Computed values

Mo3Se8V (space group Pmm2); r²SCAN+rVV10; cell volume V 245.3 Å³; number of atoms in the cell 12
CSZn3 (space group Pmmm); MACE-MPA-0 (machine-learned potential) (remark: doubtful: it relaxed to a cell whose proportions differ from the given one's by over 8%); cell volume V 78.66 Å³; number of formula units Z 1; volume per atom 15.73 Å³